DFT results

When Mg3Sb2O8 (R-3m) is calculated with OFR2, the formation energy from the elements is -1.96 eV per atom. We ran r2SCAN+rVV10 on Br$_6$K$_3$Sc (#14) and found that its effective hole mass along the ab-plane normal is 7.1 m0, its m$_h$* along a is 24 m0 and its m*$_h$,b is 24 m0. We ran r2SCAN+rVV10 on Ag6SeCl12 (R-3) and found that its Drude plasma energy ħΩ_p is 0.64 eV, its RMS Fermi velocity is 1.13 ×10⁵ m/s, its product of electrical resistivity ρ and carrier mean free path λ is 151 ×10⁻¹⁶ Ω m², its smallest intraband plasma frequency is 0.16 eV, its max. plasma freq. is 0.78 eV and its ρλ product along the best axis is 105 ×10⁻¹⁶ Ω m². We ran DFT-r2SCAN on Ga$_3$IrMg$_2$ (#194) and found that its interband ε$_2$ averaged over 800–2500 nm is 23.